DFT results

r2SCAN+rVV10 shifted to the HSE06 gap run on C10H6O2N2F6 (space group P-1, #2) finished: onset of direct absorption at 1 per μm = 4.18 eV, theoretical onset above band gap = 0.16 eV, onset of direct absorption at 10 per μm = 4.21 eV, direct absorption at 589 nm = 0.00 per μm, efficiency of an ideal solar cell 0.5 μm thick by direct absorption = 0.0 %